Simulation summary

## PdAgCuO$_{4}$ in No. 74
MACE-MPA-0 (machine-learned potential) results
volume of the unit cell: 347.5 Å³
number of atoms in the cell: 28
volume per atom: 12.41 Å³

## PdPtSi in P4/nmm
hybrid DFT (HSE06) results
volume of the unit cell: 89.45 Å³
number of atoms in the cell: 6
volume per atom: 14.91 Å³

## AgAsSe$_{2}$ in No. 166
PET-OMat-S (machine-learned potential) results
volume of the unit cell (hexagonal axes): 262.1 Å³
number of atoms in the cell: 12

## Ca$_{4}$MgO$_{5}$ in No. 166
r2SCAN+U results
volume of the unit cell (hexagonal axes, 60 atoms): 772.2 Å³

## Cu$_{3}$Ga in No. 194
DFT (r2SCAN) results
volume of the unit cell: 97.12 Å³
number of atoms in the cell: 8

## strontiofluorite (strontium fluoride)
DFT (PBEsol) results
volume of the unit cell (12 atoms): 190.4 Å³

## tin monosulfide in No. 186
optB86b-vdW results
volume of the unit cell (Z = 2): 104.8 Å³

## Sn$_{3}$Mn$_{3}$Se$_{2}$Te$_{4}$ in No. 156
SevenNet-0 (machine-learned potential) results
remark: doubtful: it relaxed to a cell whose proportions differ from the given one's by over 8%
volume of the unit cell: 428.7 Å³
number of atoms in the cell: 12

## Tb2SiO5 in P21/c
hybrid DFT (HSE06) results
volume of the unit cell (Z = 4): 403.8 Å³

## Sn2Pt2S6TeSe in Cm
r2SCAN+D3(BJ) results
volume of the unit cell: 535.9 Å³
number of atoms in the cell: 24
volume per atom: 22.33 Å³

## V15Co in Cmmm
DFT (PBEsol) results
volume of the unit cell (Z = 2): 405.8 Å³

## KNa$_{2}$P in No. 59
DFT (r2SCAN) results
volume of the unit cell (Z = 2): 223.8 Å³